## MgVO₂ [P4/mmm]
harmonic phonons (r²SCAN+U, with PBE+U's Born charges) results
ratio of the lowest phonon gap's upper edge to its lower (1 if there is no gap) by r2SCAN+U: 1
zero-point energy by r2SCAN+U: 67.8 meV per atom
vibrational entropy at 298 K by r2SCAN+U: 63.2 J/(mol K)
harmonic heat capacity at 298 K by r2SCAN+U: 76.8 J/(mol K)

## AgGeI₃ [P6₃22], temperature: 300
PET-OMAD, anharmonic (SCPH), at 300 K (on a structure that the potential relaxed and DFT didn't) results
volume at 300 K by SCPH in a learned potential: 32.48 Å³ per atom
vibrational entropy at 300 K by SCPH in a learned potential: 272.5 J/(mol K)

## CsKMg₂F₆ [Pm3̄m]
r²SCAN, quasi-harmonic to first order, at constant pressure, with the electrons' part, if any results
heat capacity at constant pressure at 300 K by r2SCAN: 227 J/(mol K)

## Ir₂BeSi [Fm3̄m]
PBEsol, harmonic results
ratio of the lowest phonon gap's upper edge to its lower (1 if there is no gap) by PBEsol: 1.48
zero-point energy by PBEsol: 45.5 meV per atom
vibrational entropy at 298 K by PBEsol: 105.6 J/(mol K)

## Gd₂NiCoO₆ [R3̄]
PBEsol, harmonic results
ratio of the lowest phonon gap's upper edge to its lower (1 if there is no gap) by PBEsol: 1.15
zero-point energy by PBEsol: 57.3 meV per atom
vibrational entropy at 298 K by PBEsol: 233 J/(mol K)

## Rh [Fm-3m]
GGA-PBEsol results
mean linear thermal expansion coefficient at 300 K: 7.642 10⁻⁶/K
mean Grüneisen parameter at 300 K: 2.286
heat capacity at constant pressure at 300 K: 24.69 J/(mol K)
entropy at 298.15 K: 30.81 J/(mol K)
measured: linear thermal expansion coefficient = 8.5 10⁻⁶/K (fcc (A1), 273 to 373 K), Grüneisen parameter = 2.29 (298 K), heat capacity = 24.7 J/(mol K) (273 to 373 K), standard entropy = 7.53 cal/(mol K) (fcc)

## La₃Te₄Br [Pnma]
r²SCAN, quasi-harmonic to first order, at constant pressure, with the electrons' part, if any results
heat capacity at constant pressure at 300 K by r2SCAN: 196.0 J/(mol K)

## SiC [P3m1]
GGA-PBEsol results
lowest optical phonon at the zone centre (negative if imaginary): 163.2 cm⁻¹
mean linear thermal expansion coefficient at 300 K: 2.376 10⁻⁶/K
thermal expansion coefficient across the c axis at 300 K: 2.395 10⁻⁶/K
thermal expansion coefficient along the c axis at 300 K: 2.337 10⁻⁶/K
mean Grüneisen parameter at 300 K: 0.723
heat capacity at constant pressure at 300 K: 27.26 J/(mol K)
measured: SiC (4H, P63mc): linear thermal expansion coefficient = 4.2 10⁻⁶/K (in the basal plane); SiC (6H, P63mc): linear thermal expansion coefficient = 4.3 10⁻⁶/K, linear thermal expansion coefficient = 4.68 10⁻⁶/K (along c); SiC (phase not stated): Grüneisen parameter = 0.76 (high-temperature value, thermal expansion), heat capacity = 27 J/(mol K) (typical value)

## LiSr₃TaO₆ [R3̄c]
r²SCAN, harmonic results
vibrational entropy at 298 K by r2SCAN: 275 J/(mol K)
lowest phonon among the waves that double the cell (negative if imaginary) by r2SCAN: 40 cm⁻¹
highest phonon at Γ without the LO shift by r2SCAN: 748 cm⁻¹
mean phonon frequency by r2SCAN: 283 cm⁻¹
zero-point energy by r2SCAN: 52.6 meV per atom
most imaginary phonon (negative, or 0 if there is none) by r2SCAN: 0 cm⁻¹

## KNa3Cl4 [Pm-3m]
GGA-PBE results
mean linear thermal expansion coefficient at 300 K: 48.10 10⁻⁶/K
mean Grüneisen parameter at 300 K: 1.983
heat capacity at constant pressure at 300 K: 209.92 J/(mol K)
entropy at 298.15 K: 326.56 J/(mol K)

## A15 Ti₃Sb
GGA-PBEsol results
lowest optical phonon at the zone centre (negative if imaginary): 97.10 cm⁻¹
mean linear thermal expansion coefficient at 300 K: 9.560 10⁻⁶/K
mean Grüneisen parameter at 300 K: 1.562
heat capacity at constant pressure at 300 K: 99.52 J/(mol K)
entropy at 298.15 K: 131.00 J/(mol K)

## Ba₂TaMoO₆ [Fm3̄m]
PET-OMat, harmonic (on a structure that the potential relaxed and DFT didn't) results
ratio of the lowest phonon gap's upper edge to its lower (1 if there is no gap) by a learned potential: 1.26
zero-point energy by a learned potential: 54.0 meV per atom
vibrational entropy at 298 K by a learned potential: 246 J/(mol K)
harmonic heat capacity at 298 K by a learned potential: 206 J/(mol K)

## GeIr₂Se₃ [R3̄], element: Ge
a learned potential, harmonic, on a structure that the potential relaxed and DFT didn't results
ratio of the lowest phonon gap's upper edge to its lower (1 if there is no gap) by a learned potential: 1
zero-point energy by a learned potential: 33.0 meV per atom
vibrational entropy at 298 K by a learned potential: 189.0 J/(mol K)
mean frequency of Ge's vibrations by a learned potential: 186 cm⁻¹
root-mean-square displacement of Ge along one axis at 298 K by a learned potential: 0.071 Å

## Li₂MgBr₄ [Pmn2₁]
r²SCAN, quasi-harmonic to first order, at constant pressure, with the electrons' part, if any results
heat capacity at constant pressure at 300 K by r2SCAN: 165.9 J/(mol K)

## AlInSb₂ [P4̄m2]
GGA-PBEsol results
mean linear thermal expansion coefficient at 300 K: 4.569 10⁻⁶/K
mean Grüneisen parameter at 300 K: 0.538
heat capacity at constant pressure at 300 K: 94.28 J/(mol K)
entropy at 298.15 K: 155.12 J/(mol K)

## BaOs₄Sb₁₂ [Im3̄]
PBEsol, quasi-harmonic to first order, at constant pressure, with the electrons' part, if any results
heat capacity at constant pressure at 300 K by PBEsol: 422 J/(mol K)

## NiMn(HF2)2F2 [P21/c]
r²SCAN+U, quasi-harmonic to first order, at constant pressure, with the electrons' part, if any results
heat capacity at constant pressure at 300 K by r2SCAN+U: 179 J/(mol K)

## NaYS₂ [R3̄m], pressure: 0.5 GPa
GGA-PBEsol results
entropy at 298.15 K: 119.68 J/(mol K)

## Na₂Mo₃As₃ [P6̄m2]
PBEsol, quasi-harmonic to first order, at constant pressure, with the electrons' part, if any results
heat capacity at constant pressure at 300 K by PBEsol: 196.0 J/(mol K)

## CaLu₂O₄ [Fd3̄m]
PBEsol, quasi-harmonic to first order, at constant pressure results
heat capacity at constant pressure at 300 K by PBEsol: 144.9 J/(mol K)

## Ca₄MgRh₆Sb₆ [Im3̄m]
a learned potential, quasi-harmonic to first order, at constant pressure, on a structure that the potential relaxed and DFT didn't results
heat capacity at constant pressure at 300 K by a learned potential: 410 J/(mol K)

## MgH(BH₄) [P2₁2₁2₁]
a learned potential, harmonic, on a structure that the potential relaxed and DFT didn't results
ratio of the lowest phonon gap's upper edge to its lower (1 if there is no gap) by a learned potential: 1.53
zero-point energy by a learned potential: 191.7 meV per atom
vibrational entropy at 298 K by a learned potential: 82.6 J/(mol K)

## LiCuGa₂Te₄ [I4̄]
PET-OMAD-S (machine-learned potential) results
mean linear thermal expansion coefficient at 300 K: 9.693 10⁻⁶/K
mean Grüneisen parameter at 300 K: 0.843
heat capacity at constant pressure at 300 K: 189.60 J/(mol K)
entropy at 298.15 K: 314.88 J/(mol K)

## Mo
GGA-PBEsol results
mean linear thermal expansion coefficient at 300 K: 5.025 10⁻⁶/K
heat capacity at constant pressure at 300 K: 23.79 J/(mol K)
entropy at 298.15 K: 28.82 J/(mol K)
measured: linear thermal expansion coefficient = 5 10⁻⁶/K (bcc, 273 to 373 K), heat capacity = 5.68 cal/(mol K) (bcc), standard entropy = 28.7 J/(mol K) (298 K)